Calculated properties

tetragonal Al₂TeSe₄ (I4/m) by DFT-r2SCAN -> unit cell volume (Z = 2) 376.2 Å³
monoclinic Zr₄N₅ (zirconium nitride) (C2/m) by DFT-r2SCAN -> unit cell volume (18 atoms) 237.8 Å³
monoclinic SnHg₃Se₂Br₆ (C2/m) by DFT-HSE06 -> volume of the conventional unit cell 799.9 Å³, number of formula units Z 2
orthorhombic Be₄Na₄AsP₃ (Imm2) by DFT-HSE06 -> cell volume 419.7 Å³, number of formula units Z 2, volume per atom 17.49 Å³
cubic Pr₃CdC (praseodymium cadmium carbide) (Pm3̄m) by DFT-r2SCAN -> volume of the conventional unit cell 134.9 Å³, number of atoms in the cell 5, volume per atom 26.98 Å³
orthorhombic PtGe by DFT-r2SCAN -> unit cell volume 131.4 Å³, number of atoms in the cell 8, volume per atom 16.42 Å³
trigonal Si₄BiAs₅ (P3̄m1) by r2SCAN+rVV10 -> volume of the unit cell 488.6 Å³, number of atoms in the cell 20
tetragonal Li₂FeZrF₈ (lithium iron zirconium fluoride) (I4̄) by PBE+U -> cell volume (24 atoms) 266.2 Å³
triclinic MgTi₈O₁₆ (magnesium titanium oxide) (P1) by r2SCAN+U -> unit cell volume (Z = 1) 270.8 Å³
Li2CuP2O7 (C2/c) by r2SCAN+U -> cell volume (Z = 4) 585.6 Å³
hexagonal ZrAlInC (zirconium aluminum indium carbide) (P6̄m2) by DFT-r2SCAN -> volume of the conventional unit cell (8 atoms) 134.4 Å³, volume per atom 16.79 Å³
CrWMo2O12 (P1) by PBE+U -> volume of the conventional unit cell (Z = 1) 220.3 Å³
rock-salt YSe by DFT-PBEsol -> cell volume V 184.4 Å³, number of formula units Z 4, volume per atom 23.04 Å³
tetragonal AgCd₂AlS₄ (silver cadmium aluminum sulfide) (I4̄2m) by DFT-r2SCAN -> unit-cell volume 371.4 Å³, number of formula units Z 2, volume per atom 23.21 Å³
CuPt-ordered GaAs₀.₅Sb₀.₅ by DFT-PBEsol -> conventional cell volume (hexagonal axes, 12 atoms) 307.1 Å³, volume per atom 25.59 Å³
KBaSb (P63/mmc) by DFT-r2SCAN -> volume of the conventional unit cell (Z = 2) 234.6 Å³
MgZn2Be2Te5 (Pc) by r2SCAN+rVV10 -> unit cell volume 2130 Å³, number of atoms in the cell 80
monoclinic Ni₃Fe₂O₆ (nickel iron oxide) (C2/m) by r2SCAN+U -> unit cell volume (Z = 2) 219.6 Å³
orthorhombic Ni₂PtCoSiGe (Imm2) by PET-OMat-S (machine-learned potential) -> cell volume V 304.0 Å³, number of atoms in the cell 24
RbAgSe (P63/mmc) by DFT-HSE06 -> cell volume V 182.2 Å³, number of atoms in the cell 6
rhombohedral TiCrB₄ (titanium chromium boride) (R3̄m) by DFT-r2SCAN -> cell volume (hexagonal axes) 295.2 Å³, number of atoms in the cell 36, volume per atom 8.200 Å³
rhombohedral NaSmS₂ (sodium samarium sulfide) (R3̄m) by DFT (LDA) -> unit cell volume (hexagonal axes, 12 atoms) 264.5 Å³
Cu4Ni (I4/m) by HSE12s -> cell volume V (10 atoms) 116.9 Å³
rock-salt TiC (Fm-3m) by DFT-PBE -> conventional cell volume 81.52 Å³, number of atoms in the cell 8, volume per atom 10.19 Å³
trigonal Hg₂MgPAs (P3m1) by DFT-PBEsol -> unit cell volume (5 atoms) 107.0 Å³
TiPtNiZn (I-4m2) by DFT-PBEsol -> unit-cell volume (8 atoms) 106.5 Å³, volume per atom 13.31 Å³
tetragonal K₃TaO₈ (I4̄2m) by r2SCAN+rVV10 -> unit cell volume (Z = 2) 350.2 Å³
trigonal TaVCSe₂ (P3m1) by DFT (LDA) -> conventional cell volume (5 atoms) 76.68 Å³, volume per atom 15.34 Å³
tetragonal ordered Ge₀.₂₅Si₀.₇₅C (P4̄m2) by SevenNet-0 (machine-learned potential) -> conventional cell volume (8 atoms) 87.18 Å³
La2Ni2O5 (C2/c) by MACE-MPA-0 (machine-learned potential) -> cell volume (36 atoms) 479.9 Å³
monoclinic ReMnGe₂ (rhenium manganese germanide) (P2₁) by DFT-r2SCAN -> conventional cell volume 232.6 Å³, number of atoms in the cell 16, volume per atom 14.54 Å³
Li4Si2SeS5 (P1) by DFT-PBEsol -> conventional cell volume 236.8 Å³, number of formula units Z 1